Formula & Symmetry & Theory & Result \\
\hline
orthorhombic WMo & Amm2 & DFT (PBE) & unit cell volume 192.5 Å³; number of formula units Z 6 \\
triclinic CuMgOF₂ & P1 & r2SCAN meta-GGA & unit cell volume 846.4 Å³; number of atoms in the cell 80 \\